Calculated properties

crystal	symmetry	method	result
HfSnS4	P-4m2	MACE-MPA-0 (machine-learned potential)	unit-cell volume 132.5 Å³; number of formula units Z 1
CdCr2VO6	R3	GGA-PBEsol	unit-cell volume (hexagonal axes) 307.3 Å³; number of formula units Z 3
ThZnAsN	R-3m	r2SCAN+rVV10	unit cell volume (hexagonal axes) 454.8 Å³; number of atoms in the cell 24; volume per atom 18.95 Å³
Ga4Si2TeSe	I-4	PET-MAD-S 1.6 (machine-learned potential)	cell volume 390.8 Å³; number of atoms in the cell 16